Calculated properties

[r²SCAN] hexagonal LuSiB (P-6m2): magnetic moment = 0.00 μB per formula unit
[r²SCAN] orthorhombic CsYF4 (Cmcm): magnetic moment = 0.00 μB per formula unit
[r²SCAN] cubic NaLuAg6O8 (Pm-3): magnetic moment = 0.00 μB per formula unit
[PBE+U] orthorhombic K4CdMn3F12 (Cmmm) (remark: another spin order may be lower): magnetic moment = 5.0 μB per formula unit